HSE06+D3(BJ) predicts that TaSn₃S₄Se₄ (Pm) has a near-Fermi-level density of states (DOS, window half-width ≈ 0.4 eV) of 0.197 states/eV per atom. Boltzmann equation in r2SCAN gives Ba₃GaO₅ (I4/mcm) a mean phonon Γ/ω (r2SCAN, 300 K) of 10.6 %. r2SCAN+rVV10 predicts that K₆BaBr₈ (Fm-3m) has a band-gap shift per unit pressure of 172 meV/GPa, a theoretical ∂E_g/∂(ln V) of -2.36 eV, a theoretical hydrostatic deformation potential of the lowest direct gap (dE/d ln V) of -2.36 eV and an inverse volume compressibility of 13.7 GPa. AM05 gives Ga₄P₂SbAs (Pm) (superlattice, 2/2 stacking) (remark: doubtful: the gap is so narrow that the bands may be inverted) an electron effective mass m* of 0.06 m_0. r²SCAN predicts that ScFeCo₂C (P4/mmm) has an absorption cross section per particle volume (C_abs/V) for a small sphere immersed in water, 400 to 700 nm of 12 μm²/μm³ and an absorption cross section per particle volume (C_abs/V) for a small sphere immersed in water, 700 to 1350 nm of 5.0 μm²/μm³. r²SCAN predicts that CrMnIrAl (F-43m) has a magnetization of 0.21 T and a DOS spin polarization at E_F of 93 %. r²SCAN gives La₂YbNbO₆ (P2₁/c) a theoretical band gap E_g of 0.15 eV. r2SCAN+rVV10 predicts that As₄S₃Te₃ (Cm) has a directionally averaged hole effective mass (harmonic mean) of 0.465 m_0. r²SCAN predicts that TiCoZn₂ (Pmmn) has a d ln μ/d ln V of the magnetic moment μ of 3.28 and an inverse volume compressibility of 128 GPa. r²SCAN predicts that Ca2Ni7GaP3 (I-4m2) has an optical reflectivity R at 450 nm of 47 %, an optical reflectivity R at 550 nm of 53 %, an optical reflectivity R at 633 nm of 54 % and an optical reflectivity R at 650 nm of 56 %. r²SCAN gives the (001) surface of Nb₇B₄C₄ (Immm) a γ_surf of 1.54 J m-2. PBEsol predicts that Sn₅SiN₈ (R-3m) has a Vickers hardness predicted by an empirical model of 16.26 GPa, a polycrystalline longitudinal sound velocity of 6.874 km s⁻¹, an aggregate shear-wave velocity V_S of 3.909 km s⁻¹ and an elastic Debye temperature θ_D of 559.7 K. HSE12s predicts that the (0001) surface of Sc₄Ir₂Rh (R-3m) (film 21.9 angstroms in thickness) has a workfunction of 2.87 eV. r2SCAN+rVV10 gives BaCa₂ZnSe₄ (Cmcm) an elastic constant C11 of 96.9 GPa, an elastic constant C12 of 35.9 GPa, an elastic constant C13 of 23.2 GPa, an elastic constant C22 of 80.3 GPa, an elastic constant C23 of 30.6 GPa and an elastic constant C33 of 80.6 GPa. r²SCAN gives Fe3P (I-4) an occupation n_3d per Fe atom of 6.8, an iron 3d band centre (filled states only, Fermi level at zero) of -2.83 eV, an occupation n_3p per P atom of 3.9 and a phosphorus 3p band centre (filled states only, Fermi level at zero) of -5.92 eV. r2SCAN+rVV10 with HSE06 band edges predicts that SnO₂ (110) (P4₂/mnm) deposited on Ca₃GeO (121) (Imma) has a valence band offset of SnO₂ with respect to Ca₃GeO of -3.78 eV and a conduction band offset of SnO₂ with respect to Ca₃GeO of -1.54 eV. HSE06 gives interstitial H in Lu2WO6 (P2/c) a (0/+) charge transition level above the VBM of 3.84 eV, a (0/+) charge transition level below the CBM of 0.87 eV, a (−/0) charge transition level above the VBM of 4.34 eV and a (−/0) charge transition level below the CBM of 0.37 eV. r2SCAN+rVV10 gives CrSb (0001) (P6₃/mmc) grown on Se (10-10) (P3₁21), coincidence cell 2 a shortest distance across the interface of 2.54 Å and an interface dipole (ID) of -1.98 eV. r²SCAN gives V2CrFe (Fm-3m) a d ln μ/d ln V of the magnetic moment μ of 3.05 and an inverse volume compressibility of 111 GPa. r²SCAN predicts that Au₅Zn₂Al (Pbam) has an average Bader charge of Au of -0.67 e, an average Bader charge of Zn of 0.66 e and an average Bader charge of Al of 2.02 e. r2SCAN+rVV10 gives CsPaS3 (Pm-3m) an energy above the ground-state hull of 0.0 meV atom⁻¹, a cohesive energy of 5.22 eV atom⁻¹, a volumetric mass density of 5.23 g cm⁻³ and a ΔH_f (incl. SOC) of -1.856 eV atom⁻¹. HSE06 predicts that Ga on Sn's site next to Ga on Sn's site in α-SnO (P4/nmm) (remark: shallow levels aren't counted) has a most positive stable net charge of 2 e and a minimum stable charge of -2 e. SevenNet-l3i5+D3(BJ) (machine-learned potential) predicts that SrSb₄O₆Br₂ (I4/mmm) (+1.5% equibiaxial strain in (001)) has a mean atomic volume of 17.9 Å³ per atom. r²SCAN gives Nb₅RuIr₄ (P4/mmm) an electronic density of states N(E_F) with SO coupling of 0.86 per eV per atom and a cohesive energy with SOC of 6.83 eV atom⁻¹. r²SCAN predicts that TiZnSb (P4/nmm) has a shear modulus μ of 52.5 GPa, a tensile modulus of 131 GPa, a negative ratio of transverse to axial strain of 0.25, a volumetric mass density of 6.82 g cm⁻³, an inverse volume compressibility of 86.4 GPa and a universal anisotropy index A^U of 0.21. r²SCAN gives Hf2NbVN4 (P-1) (P-1 order with 80% unlike pairs) a volumetric mass density of 10.61 g cm⁻³, a mean NN distance of 2.123 Å, a lattice parameter a of 5.388 Å, a b lattice parameter of 6.240 Å and a c lattice constant of 6.340 Å. r2SCAN+rVV10 predicts that C₁₆H₁₂Cd₃N₂O₁₆ (P-1) has a ΔH_f of -0.79 eV atom⁻¹. r²SCAN gives La₄YAg₅ (P4/mmm) a density of states at the Fermi level of 0.74 per eV per atom. r²SCAN predicts that Zr₆Pt₇Al₁₆ (Fm-3m) has a plasma frequency of 2.7 eV, an RMS Fermi speed of 0.37 ×10⁶ m/s, an electron–phonon coupling-weighted log-average phonon energy ħω_log of 14 meV, a ħω̄_2 of 21 meV, an electron-phonon coupling constant λ times mean square phonon energy of 220 meV² and a λ-weighted median phonon energy of 14 meV. r²SCAN predicts that AgBi₂IrO₆ (R3) has a real permittivity ε′ at 633 nm of 4.1 and an imaginary relative permittivity (2nk) at 633 nm of 2.8. PBE gives Sc₄Fe₇P₂ (Pbam) a theoretical band gap on the k-point mesh, which may exceed the true gap (0 if below 0.1 eV) of 0.00 eV. r²SCAN gives Sc₄ZrN₅ (I4/m) a ΔH_f of -2.17 eV atom⁻¹.